First-principles data

crystal & symmetry & functional & result \\
\hline
NaCuUTe3 & Cmcm & r²SCAN+rVV10 shifted to the HSE06 gap & refractive index n$_{a}$ at 589 nm 3.53; refractive index for 589 nm light polarised parallel to the b-axis 3.05; n (E ∥ c, λ = 589 nm) 4.00 \\
MoBiO$_{4}$F & P2$_{1}$/c, No. 14 & r²SCAN shifted to the HSE06 gap with spin–orbit coupling & principal index of refraction at λ = 589 nm with vibration direction 31° from c 2.19; refractive index for 589 nm light polarised parallel to the b-axis 2.26; refractive index for 589 nm light polarised at an angle of 55° to the a-axis 2.28 \\
K2Zn6O7 & P42/mnm & r²SCAN shifted to the HSE06 gap & ordinary refractive index at 589 nm 1.93; n (E ∥ c, λ = 589 nm) 1.96 \\
CeLaO$_{2}$S & P3m1, No. 156 & r²SCAN shifted to the HSE06 gap & ordinary refractive index at 589 nm 2.21; n (E ∥ c, λ = 589 nm) 2.20 \\
BiAlCrO6 & P42nm & r²SCAN shifted to the HSE06 gap & ordinary refractive index at 589 nm 2.65; n (E ∥ c, λ = 589 nm) 2.78 \\
Cs2Sb & Pnma & r²SCAN+rVV10 shifted to the HSE06 gap & refractive index n$_{a}$ at 589 nm 3.22; refractive index for 589 nm light polarised parallel to the b-axis 2.89; n (E ∥ c, λ = 589 nm) 2.93 \\
KHgF2 & Pm & r²SCAN shifted to the HSE06 gap & principal index of refraction at λ = 589 nm with vibration direction 28° from c 1.57; refractive index for 589 nm light polarised parallel to the b-axis 1.63; refractive index for 589 nm light polarised at an angle of 40° to the a-axis 1.84 \\
AgIrLi$_{2}$H$_{6}$ & P-3m1, No. 164 & r²SCAN shifted to the HSE06 gap & ordinary refractive index at 589 nm 1.98; n (E ∥ c, λ = 589 nm) 2.15 \\
MgZnTe2 & Pmn21 & r²SCAN+rVV10 shifted to the HSE06 gap & refractive index n$_{a}$ at 589 nm 2.71; refractive index for 589 nm light polarised parallel to the b-axis 2.67; n (E ∥ c, λ = 589 nm) 2.68 \\
Na2ZrTeS2 & C2/m & r²SCAN shifted to the HSE06 gap & principal index of refraction at λ = 589 nm with vibration direction 18° from c 2.85; refractive index for 589 nm light polarised parallel to the b-axis 3.12; refractive index for 589 nm light polarised at an angle of 38° to the a-axis 3.20 \\
BiInNi$_{2}$Zr$_{2}$ & I-42d, No. 122 & r²SCAN shifted to the HSE06 gap with spin–orbit coupling & ordinary refractive index at 589 nm 4.59; n (E ∥ c, λ = 589 nm) 4.64 \\
Ti$_{2}$CrNa$_{2}$S$_{6}$ & C2/m, No. 12 & r²SCAN shifted to the HSE06 gap & refractive index for 589 nm light polarised parallel to the b-axis 2.58; refractive index n for 589 nm light polarised almost normal to the a–b plane 2.50; refractive index for 589 nm light polarised at an angle of 5° to the a-axis 3.27 \\
PuY$_{2}$LaO$_{8}$ & Cmmm, No. 65 & r²SCAN shifted to the HSE06 gap & refractive index n$_{a}$ at 589 nm 2.50; refractive index for 589 nm light polarised parallel to the b-axis 2.17; n (E ∥ c, λ = 589 nm) 2.34 \\
C$_{12}$H$_{12}$O$_{4}$ & C2/m, No. 12 & r²SCAN+rVV10 shifted to the HSE06 gap & refractive index for 589 nm light polarised parallel to the b-axis 1.59; principal index of refraction at λ = 589 nm with vibration direction 22° from c 1.67; refractive index for 589 nm light polarised at an angle of 25° to the a-axis 1.71 \\
Eu$_{3}$Ba$_{3}$NaSi$_{6}$O$_{20}$ & Ama2, No. 40 & r²SCAN shifted to the HSE06 gap & refractive index n$_{a}$ at 589 nm 1.66; refractive index for 589 nm light polarised parallel to the b-axis 1.66; n (E ∥ c, λ = 589 nm) 1.67 \\
WF5 & C2/c & r²SCAN+U+rVV10 shifted to the HSE06 gap & principal index of refraction at λ = 589 nm with vibration direction 45° from c 1.64; refractive index for 589 nm light polarised parallel to the b-axis 1.72; refractive index for 589 nm light polarised at an angle of 28° to the a-axis 1.76 \\
Cs$_{3}$Se$_{2}$O$_{8}$ & C2, No. 5 & r²SCAN shifted to the HSE06 gap & refractive index for 589 nm light polarised at an angle of 4° to the a-axis 1.69; refractive index for 589 nm light polarised parallel to the b-axis 1.73; refractive index n for 589 nm light polarised almost normal to the a–b plane 3.64 \\
BiLi$_{5}$S$_{4}$ & Immm, No. 71 & r²SCAN shifted to the HSE06 gap with spin–orbit coupling & refractive index n$_{a}$ at 589 nm 3.03; refractive index for 589 nm light polarised parallel to the b-axis 3.18; n (E ∥ c, λ = 589 nm) 2.74 \\
C18H16N2O6 & P-1 & r²SCAN+rVV10 shifted to the HSE06 gap & principal index of refraction at λ = 589 nm with vibration direction 21° from c 1.54; 589 nm index of refraction with vibration direction approximately normal to (100) 1.87; index of refraction at 32° to the b-axis for a wavelength of 589 nm 2.09 \\
BeRb$_{2}$O$_{2}$ & P2$_{1}$/c, No. 14 & r²SCAN shifted to the HSE06 gap & refractive index for 589 nm light polarised at an angle of 6° to the a-axis 1.65; refractive index for 589 nm light polarised parallel to the b-axis 1.67; refractive index n for 589 nm light polarised almost normal to the a–b plane 1.68 \\
PuLaBr$_{5}$ & P2$_{1}$/m, No. 11 & r²SCAN+rVV10 shifted to the HSE06 gap & principal index of refraction at λ = 589 nm with vibration direction 23° from c 1.82; refractive index for 589 nm light polarised parallel to the b-axis 1.98; refractive index for 589 nm light polarised at an angle of 25° to the a-axis 2.03 \\
In2SnBr2Cl2 & C2/m & r²SCAN+rVV10 shifted to the HSE06 gap & refractive index for 589 nm light polarised parallel to the b-axis 2.53; principal index of refraction at λ = 589 nm with vibration direction 11° from c 2.65; refractive index for 589 nm light polarised at an angle of 14° to the a-axis 2.92 \\
FeNa$_{2}$Cl$_{4}$ & Pbam, No. 55 & r²SCAN+U shifted to the HSE06 gap & refractive index n$_{a}$ at 589 nm 1.73; refractive index for 589 nm light polarised parallel to the b-axis 1.75; n (E ∥ c, λ = 589 nm) 1.75 \\
C$_{4}$H$_{12}$Cl$_{4}$N$_{2}$Pt & Cmce, No. 64 & r²SCAN+rVV10 shifted to the HSE06 gap & refractive index n$_{a}$ at 589 nm 1.84; refractive index for 589 nm light polarised parallel to the b-axis 1.69; n (E ∥ c, λ = 589 nm) 1.83 \\